{"formula": "Ge1 Mg2 O4 Sn1", "sg": "Cm", "xc": "rev-vdW-DF2", "unit-cell volume (16 atoms) [Å³]": 203.3, "volume per atom [Å³]": 12.71}
{"formula": "B1 I2 Zr2", "sg": "P-3m1", "xc": "LDA", "unit cell volume (5 atoms) [Å³]": 113.5}
{"formula": "HfTi3O8", "sg": "I-42m", "xc": "GGA-PBE", "cell volume V [Å³]": 250.5, "number of formula units Z": 2, "volume per atom [Å³]": 10.44}
{"formula": "Hg4 S3 Se3 Zn2", "sg": "P1", "xc": "HISS+SOC", "unit cell volume [Å³]": 296.0, "number of formula units Z": 1}